Simulation summary

At the revTPSS level, TiRh [P4/mmm] shows a spin moment of Ti of 0.00 μB.
At the SCAN level, TiMn2 [P63/mmc] shows a spin moment of Ti of 0.43 μB and a spin moment of Mn of 2.60 μB.
At the revPBE level, TiNiSb [F-43m] shows a spin moment of Ti of 0.00 μB.